Computed values

| compound | space group | system | method | remark | result | expt. |
|---|---|---|---|---|---|---|
| MgScAlO₄ | #160 | - | r2SCAN meta-GGA | - | density 3.52 g/cm³ | - |
| B3 beryllium telluride | - | +2% [111] uniaxial strain | CHGNet 0.3.0 (machine-learned potential) | - | volume 22.7 Å³/atom | - |
| KCo₂In₉ | #191 | neutral vacant cobalt site, 24-atom supercell | DFT (PBEsol) | - | density of states within about 0.4 eV of the Fermi level 0.427 states/eV per atom | - |
| OsCl5 | C2/m | - | r2SCAN+rVV10 | - | formation energy -0.68 eV/atom | - |
| Sn4Ge3 | C2/m | (001) surface, 12.3 Å film | r2SCAN meta-GGA | doubtful | density of states within about 0.2 eV of the Fermi level 0.413 states/eV per atom | - |
| Mn(CN)₂ | #12 | - | r2SCAN+rVV10 | - | density 2.48 g/cm³; energy above competing phases 569 meV/atom; cohesive energy 5.40 eV/atom | - |
| La3Pt2 | R-3 | - | r2SCAN meta-GGA | - | density 9.58 g/cm³; energy above competing phases 11 meV/atom; cohesive energy 5.68 eV/atom; states at Fermi level 0.89 per eV per atom | - |
| c-boron nitride | - | under biaxial strain of -3% in the (110) plane | GFN1-xTB (tight binding) | - | electron effective mass 0.71 m_e | - |
| Cd₂Zn₂S₃Te | #156 | (112̄0) slab, 6.1 Å slab | r2SCAN meta-GGA | - | surface electron affinity 3.51 eV | - |
| cubic Laves phase CaPd₂ | - | - | DFT (PBEsol) | - | density of states within about 0.2 eV of the Fermi level 0.579 states/eV per atom; shear modulus (Hill average) 43.74 GPa; Young's modulus (Hill average) 115.8 GPa; elastic constant C11 153.1 GPa; elastic constant C12 87.31 GPa; elastic constant C44 52.93 GPa | - |
| O1-cobalt dioxide | - | - | r2SCAN+D3(BJ) | - | magnetic moment 0.33 μB/atom | - |
| cubic antiperovskite K₃OI | - | - | r2SCAN meta-GGA | - | calculated band gap 1.61 eV | - |
| RbLu₂F₇ | #65 | - | DFT (PBE) | - | density 5.53 g/cm³; energy above competing phases -16 meV/atom; cohesive energy 5.54 eV/atom | - |
| CuReO4 | C2/c | - | r2SCAN meta-GGA | - | density 7.13 g/cm³; energy above competing phases 27 meV/atom; cohesive energy 5.21 eV/atom | CuReO4 (phase not stated): density 5.7 g/cm³ |
| BaAlGe | P-6m2 | - | r2SCAN+rVV10 | - | magnetic moment 0.00 μB/atom | - |
| CsSnVSe₄ | #4 | - | DFT (PBE) | - | magnetic moment 0.00 μB/atom | - |
| Li₇BaCd | #38 | - | r2SCAN meta-GGA | - | density 2.18 g/cm³; energy above competing phases 56 meV/atom; cohesive energy 1.60 eV/atom; states at Fermi level 0.59 per eV per atom | - |
| KAuTe | #63 | - | r2SCAN+rVV10 | - | formation energy -0.69 eV/atom | - |
| HfWO₄ | #123 | - | DFT (PBEsol) | - | volume 10.1 Å³/atom | - |
| ScMgPt₂ | #139 | - | r2SCAN meta-GGA | - | density 11.50 g/cm³; energy above competing phases 7 meV/atom; cohesive energy 5.41 eV/atom; states at Fermi level 0.39 per eV per atom | - |
| V₄MoO₁₃ | #6 | without spin polarization | r2SCAN meta-GGA | - | formation energy -2.37 eV/atom | - |
| GaSiS | #166 | - | r2SCAN+rVV10 | - | density-of-states mass of the electrons 0.20 mₑ; electron mass in the lightest direction 0.20 mₑ; electron mass in the heaviest direction 0.24 mₑ; electrons' distance to the next band at their edge 1.10 eV; density-of-states mass of the holes 1.01 mₑ; hole mass in the lightest direction 0.21 mₑ | - |
| NaAlSiS4 | I-4 | - | DFT (PBE) | - | density 2.02 g/cm³; cohesive energy 4.03 eV/atom | - |
| K₃Ag₂Te₂Cl | #166 | - | r2SCAN+rVV10 | - | density 4.19 g/cm³; cohesive energy 3.05 eV/atom | - |
| ZrCoAs | F-43m | - | HSE06 hybrid DFT | - | calculated band gap 1.85 eV | - |
| CuTh₂Te₆ | #6 | ion: Cu, by: vacancy, directions: 1 | r2SCAN+rVV10 (on a learned potential's structures, which DFT didn't relax again where its forces were small, with any size correction from that potential's own relaxations) | - | migration barrier for Cu by vacancies 0.51 eV | - |
| SrSnXe2F6 | Fm-3m | - | r2SCAN meta-GGA | - | density 4.99 g/cm³; cohesive energy 3.58 eV/atom | - |
| CaCo₂Si₂ | #139 | - | r2SCAN+rVV10 | - | formation energy -0.56 eV/atom | - |
| Mg2IrPt | Fm-3m | - | DFT (PBEsol) | - | density 12.19 g/cm³; states at Fermi level 0.32 per eV per atom | - |
| Co₄S₁₅ | #6 | element: Na | r2SCAN+rVV10 | - | mean binding energy of Na in the voids 2.15 eV per atom; mean voltage on filling with Na 2.15 V; swelling on filling with Na 2.3 %; Na atoms taken up per formula unit 1 | - |
| PdI₅Cl | #46 | - | DFT (PBE) | - | magnetic moment 0.00 μB/atom | - |
| SrMgSb₂ | #129 | - | r2SCAN meta-GGA | - | width of the clear window above the lowest plasmon 0.00 eV; width of the hyperbolic range of photon energy 1.40 eV; chroma C* 16; lightness L* 55; redness a* 1; yellowness b* -16 | - |